Calculated properties

Within HSE06, In2Ga3P5 (space group Cm) is found to have a cell volume V of 446.6 Å³ and a number of formula units Z of 2.

Within PBEsol, CCuNO (space group R3m, #160) is found to have a cell volume V (hexagonal axes, 12 atoms) of 142.9 Å³ and a volume per atom of 11.91 Å³.

beta-AlPt was studied in EAM (force field), where its cell volume V equals 30.84 Å³ and its number of atoms in the cell equals 2.

Ag4AuIn5Sn2 (space group Cm, #8) was studied in PBEsol, where its cell volume V equals 515.2 Å³, its number of formula units Z equals 2 and its volume per atom equals 21.47 Å³.

Sb2Sr2Te (space group I4/mmm, #139) was studied in PBE, where its cell volume V (10 atoms) equals 340.9 Å³ and its volume per atom equals 34.09 Å³.

Within revPBE, AsGa3P2 (space group I-4m2, #119) is found to have a cell volume V of 270.8 Å³, a number of formula units Z of 2 and a volume per atom of 22.57 Å³.

B2 AlCo was studied in TM, where its cell volume V (2 atoms) equals 22.40 Å³.

La2Mg3Sn4 (space group Cmce, #64) was studied in r²SCAN, where its cell volume V (Z = 4) equals 958.0 Å³.

Within r²SCAN, Ag2CaSe2 (space group P-3m1, #164) is found to have a cell volume V of 115.8 Å³ and a number of atoms in the cell of 5.

inverse trirutile Cr2MoO6 was studied in r²SCAN, where its cell volume V (18 atoms) equals 184.5 Å³.

AlB2-type ZrB2 (space group P6/mmm) was studied in MACE-MPA-0 (machine-learned potential), where its cell volume V (3 atoms) equals 31.33 Å³.

Hg6S2Se5Zn (space group R3m, #160) was studied in PET-MAD-S 1.6 (machine-learned potential), where its cell volume V (hexagonal axes) equals 1162 Å³ and its number of atoms in the cell equals 42.

Within r²SCAN, C4Mo2SiTi (space group P3m1, #156) is found to have a cell volume V of 98.30 Å³ and a number of atoms in the cell of 8.

CdCl3ISr (space group R3m, #160) was studied in PET-OMat-S (machine-learned potential) (remark: doubtful: it relaxed to a cell whose proportions differ from the given one's by over 8%), where its cell volume V (hexagonal axes, Z = 3) equals 641.5 Å³.

B8Co6W7 (space group P6/m, #175) was studied in PBE, where its cell volume V (Z = 1) equals 213.4 Å³.

Within r²SCAN, TcO(SO4) (space group Cmc21) is found to have a cell volume V of 377.7 Å³, a number of formula units Z of 4 and a volume per atom of 13.49 Å³.

Within PBEsol, Mg3Zr (space group P4/mmm) is found to have a cell volume V (Z = 1) of 87.11 Å³.

Within r²SCAN, CuGeY (space group P63/mmc, #194) is found to have a cell volume V of 231.1 Å³ and a number of formula units Z of 4.

AuCl3 (space group P21/c) was studied in r2SCAN+D3(BJ), where its cell volume V equals 414.1 Å³, its number of atoms in the cell equals 16 and its volume per atom equals 25.88 Å³.

Within HSE06+D3, C22H14 (space group P-1, #2) is found to have a cell volume V of 672.4 Å³ and a number of atoms in the cell of 72.

CaYZn (space group I4mm) was studied in PBEsol, where its cell volume V (Z = 2) equals 161.9 Å³.

In2SSe3Zn (space group P1, #1) was studied in r2SCAN+rVV10, where its cell volume V (Z = 1) equals 182.1 Å³.

Within MACE-MPA-0+D3(BJ) (machine-learned potential), C6H8N10O10 (space group P-1, #2) (remark: doubtful: it relaxed to a cell whose proportions differ from the given one's by over 8%) is found to have a cell volume V of 366.4 Å³ and a number of atoms in the cell of 34.

BeCN2 (space group I-42d, #122) was studied in r²SCAN, where its cell volume V (Z = 8) equals 301.3 Å³ and its volume per atom equals 9.416 Å³.

Within SCAN, O3TaZn (space group Pm-3m, #221) is found to have a cell volume V of 61.66 Å³, a number of formula units Z of 1 and a volume per atom of 12.33 Å³.

LiMg5RbTe8Zn2 (space group Cm, #8) was studied in HSEsol, where its cell volume V equals 1280 Å³ and its number of formula units Z equals 2.

CuZnP2O7 (space group C2/c) was studied in r²SCAN, where its cell volume V (Z = 4) equals 475.3 Å³.

Within LDA, Sr2SnTiO6 (space group P4/mmm) is found to have a cell volume V (10 atoms) of 123.7 Å³.

AlAuHf2 (space group P4/mmm, #123) was studied in r²SCAN, where its cell volume V (4 atoms) equals 75.04 Å³ and its volume per atom equals 18.76 Å³.

WTaMo4 (space group Cmmm) was studied in EAM (force field), where its cell volume V (12 atoms) equals 192.4 Å³ and its volume per atom equals 16.03 Å³.

Br2FeH4O2 (space group C2/m, #12) was studied in r²SCAN, where its cell volume V (18 atoms) equals 255.5 Å³ and its volume per atom equals 14.19 Å³.

Within r2SCAN+rVV10, C18H20 (space group P-1, #2) is found to have a cell volume V (Z = 2) of 644.5 Å³.